r2SCAN run on Yb2Th3 (P-3m1) finished: net magnetic moment = 0.00 μB per formula unit
r2SCAN+rVV10 run on LiPb (R-3m) finished: net magnetic moment = 0.00 μB per formula unit
r2SCAN+rVV10 run on Zn2TeSe (R3m) finished: net magnetic moment = 0.00 μB per formula unit
r2SCAN run on PbTh2O2 (P-3m1) (remark: the magnetic order is undecided) finished: net magnetic moment = 0.84 μB per formula unit
r2SCAN run on Cu2ZnSnSe2S2 (Fmm2) finished: net magnetic moment = 0.00 μB per formula unit
PBEsol run on Ir2ZnAl (P4/mmm) finished: net magnetic moment = 0.00 μB per formula unit
r2SCAN run on ZrMnCoP2 (I-4m2) finished: net magnetic moment = 0.00 μB per formula unit
r2SCAN run on Mn3GaC (Pm-3m) finished: net magnetic moment = 0.00 μB per formula unit